Sc3Ni4P4 in Immm was studied in DFT (r2SCAN), where its E above hull equals 8 meV/atom, its cohesive energy (E_coh) equals 5.19 eV per atom, its density of states at the Fermi level equals 0.29 per eV per atom, its band-structure Sommerfeld coefficient γ_band equals 7.6 mJ/(mol K²) and its D_calc equals 5.59 g/cm3.